{"compound": "K2Mn2Si3O9", "space_group": "Pc", "system": "(001) surface", "method": "r²SCAN", "remark": "may be polar", "surface energy σ [J/m^2]": 1.08}